Calculated properties

Calculations on V₃K₂SbO₁₀ (#33) with r2SCAN+U yield a mass per unit volume of 3.50 g cm⁻³ and a decomposition energy (negative if stable) of 19 meV atom⁻¹.
Calculations on Fe₂O₄H (#12) with r2SCAN+U yield a mass per unit volume of 4.67 g cm⁻³ and a DOS at E_F of 0.096 per eV per atom.
With r2SCAN+rVV10, we obtain for ordered ThGe₀.₅Si₀.₅F₈ (#6) a mass per unit volume of 4.97 g cm⁻³, a decomposition energy (negative if stable) of 41 meV atom⁻¹ and a cohesive energy (E_coh) of 5.47 eV/atom.
Calculations on WTiC₂ (#194) with r²SCAN yield a mass per unit volume of 10.50 g cm⁻³, a decomposition energy (negative if stable) of -9 meV atom⁻¹, a cohesive energy (E_coh) of 7.57 eV/atom and a DOS at E_F of 0.09 per eV per atom.
Calculations on ThLiNaN₂ (#156) with r²SCAN yield a mass per unit volume of 6.40 g cm⁻³ and a cohesive energy (E_coh) of 4.63 eV/atom.
With r²SCAN, we obtain for Sn₃TlAuCs₄ (#9) a mass per unit volume of 5.44 g cm⁻³, a decomposition energy (negative if stable) of -10 meV atom⁻¹ and a cohesive energy (E_coh) of 2.39 eV/atom.
With r²SCAN, we obtain for SrAlSiH (P3m1) a mass per unit volume of 3.12 g cm⁻³, a decomposition energy (negative if stable) of -54 meV atom⁻¹ and a cohesive energy (E_coh) of 3.62 eV/atom.
Calculations on BaSr3 (Pm-3m) with GGA-PBEsol yield a mass per unit volume of 3.07 g cm⁻³ and a DOS at E_F of 1.06 per eV per atom.
With r2SCAN+rVV10, we obtain for MnSb₂Se₄ (#164) a mass per unit volume of 5.46 g cm⁻³, a decomposition energy (negative if stable) of 42 meV atom⁻¹ and a cohesive energy (E_coh) of 3.27 eV/atom.
Calculations on PtIrCl8 (C222) with r2SCAN+rVV10 yield a mass per unit volume of 4.70 g cm⁻³, a decomposition energy (negative if stable) of 4 meV atom⁻¹ and a cohesive energy (E_coh) of 3.07 eV/atom.
Calculations on Ag₂EuSi₂ (#139) with r²SCAN yield a mass per unit volume of 7.25 g cm⁻³, a decomposition energy (negative if stable) of -17 meV atom⁻¹, a cohesive energy (E_coh) of 3.83 eV/atom and a DOS at E_F of 0.44 per eV per atom.
With r²SCAN, we obtain for CuNa₆F₈ (#187) a mass per unit volume of 3.13 g cm⁻³ and a cohesive energy (E_coh) of 3.86 eV/atom.
Calculations on Ta₃CAs (#63) with r²SCAN yield a mass per unit volume of 14.27 g cm⁻³, a decomposition energy (negative if stable) of 111 meV atom⁻¹, a cohesive energy (E_coh) of 7.43 eV/atom and a DOS at E_F of 0.39 per eV per atom.
With r2SCAN+rVV10, we obtain for PtLi₂P₂ (#14) a mass per unit volume of 5.99 g cm⁻³, a decomposition energy (negative if stable) of -44 meV atom⁻¹, a cohesive energy (E_coh) of 4.13 eV/atom and a DOS at E_F of 0.02 per eV per atom.
With r²SCAN, we obtain for Rh₂NaH₇ (#65) a mass per unit volume of 4.81 g cm⁻³, a decomposition energy (negative if stable) of 26 meV atom⁻¹, a cohesive energy (E_coh) of 2.98 eV/atom and a DOS at E_F of 0.13 per eV per atom.
Calculations on Zn₂CaP₂ (#164) with r²SCAN yield a mass per unit volume of 4.07 g cm⁻³.
Calculations on In₄Rb₂O₇ (#162) with r²SCAN yield a mass per unit volume of 6.05 g cm⁻³, a decomposition energy (negative if stable) of 13 meV atom⁻¹ and a cohesive energy (E_coh) of 4.15 eV/atom. As measured, In4Rb2O7 (P-31m) has a density of 6.04 g/cm³ (directly measured density).
Calculations on Tl₂Ag (#140) with r²SCAN yield a mass per unit volume of 11.30 g cm⁻³, a decomposition energy (negative if stable) of 58 meV atom⁻¹, a cohesive energy (E_coh) of 2.29 eV/atom and a DOS at E_F of 0.40 per eV per atom.
Calculations on Li₅C₃S₂ (#164) with GGA-PBE yield a mass per unit volume of 1.56 g cm⁻³, a cohesive energy (E_coh) of 4.50 eV/atom and a DOS at E_F of 0.24 per eV per atom.
Calculations on Ni₂CuO₃ (#12) with r²SCAN yield a mass per unit volume of 6.81 g cm⁻³, a decomposition energy (negative if stable) of 19 meV atom⁻¹ and a cohesive energy (E_coh) of 4.63 eV/atom.
Calculations on CoCuLa₂O₆ (#148) with r2SCAN+rVV10 yield a mass per unit volume of 7.32 g cm⁻³, a decomposition energy (negative if stable) of -8 meV atom⁻¹ and a cohesive energy (E_coh) of 5.96 eV/atom.
Calculations on WTcP2 (P-6m2) with r²SCAN yield a mass per unit volume of 10.05 g cm⁻³, a decomposition energy (negative if stable) of 50 meV atom⁻¹, a cohesive energy (E_coh) of 5.73 eV/atom and a DOS at E_F of 0.39 per eV per atom.
Calculations on Na₂KBO₃ (#59) with r²SCAN yield a mass per unit volume of 2.58 g cm⁻³, a decomposition energy (negative if stable) of -20 meV atom⁻¹ and a cohesive energy (E_coh) of 4.68 eV/atom.
Calculations on Al₂K₂As₂O₇ (#44) with r2SCAN+rVV10 yield a mass per unit volume of 2.97 g cm⁻³ and a cohesive energy (E_coh) of 5.04 eV/atom.